lead fluoride [Fm3̄m] by HSEsol => Debye temperature 235 K [experimental value: Debye temperature = 218.8 K (fluorite, 298 K, from elastic constants, from room-temperature elastic constants, Hill average, resonance)]
L12 HfRh₃ by PBE0 => Debye temperature 434 K [experimental value: Debye temperature = 400 K (Cu3Au type, calorimetric, annealed 3 h at 1700 °C, low-temperature specific heat)]
spinel manganese thiochromite by B3LYP => Debye temperature 408 K